First-principles data

At the r2SCAN level, SrAg₆In₆ (Immm) shows a density of states at the Fermi energy of 0.32 per eV per atom.

At the WC level, CaY₃In₈ (R3m) (remark: doubtful: it includes the strain energy of another functional's geometry) shows a heat of formation of -0.41 eV atom⁻¹.

At the HSE06 level, Li₂ZnGeS₄ (C2) shows a calculated electronic band gap of 3.89 eV. Experiment gives Li2ZnGeS4 (β, monoclinic, Pc) a band gap of 3.49 eV.

At the SevenNet-0 (machine-learned potential) level, VB₂ (R3̄m) (ε_[0001] = -0.8%, uniaxial) shows a softest optical mode frequency at q = 0 (negative if unstable) of 180.6 cm⁻¹.

At the r²SCAN+U level, Y₂MnF₈ (C2/m) shows a one-dimensional rms displacement of Y atoms at 0 K of 0.036 Å, a one-dimensional rms displacement of Mn atoms at 0 K of 0.050 Å and a one-dimensional rms displacement of F atoms at 0 K of 0.060 Å.

At the r2SCAN level, La₃Ga₂Al₃O₁₂ (I4₁/acd) (temperature: 300) shows a largest eigenvalue of κ_lat (r2SCAN, phonon BTE, T = 300 K) of 7.77 W/mK, a mean κ_lat at 300 K with no phonon–isotope scattering (r2SCAN phonon BTE) of 7.45 W/mK, a four-phonon scattering fraction for heat-carrying modes at 300 K from the Boltzmann transport equation with r2SCAN of 2.8 %, a phonon mean free path at 50% cumulative lattice thermal conductivity at 300 K (BTE, r2SCAN) of 193.5 nm, a lattice thermal conductivity along the a axis at 300 K from the Boltzmann transport equation with r2SCAN of 7.28 W/mK and a b-axis κ_l at T = 300 K obtained by solving the BTE with the r²SCAN functional of 7.28 W/mK.

At the r²SCAN with HSE06's shift level, a-Ge₄₈Te₂₅Se₂₇ (at.%) (remark: a learned potential made the glass; this method failed a lab check: Tauc gap, between like materials) shows a calculated Tauc optical gap of 0.621 eV.

At the r2SCAN level, CoIrPt₂ (R3m) shows a Fermi-level DOS projected onto Co 3d orbitals (per eV per Co atom) of 1.39, a Fermi-level DOS projected onto Ir 5d orbitals (per eV per Ir atom) of 1.18 and a Fermi-level DOS projected onto Pt 5d orbitals (per eV per Pt atom) of 0.96.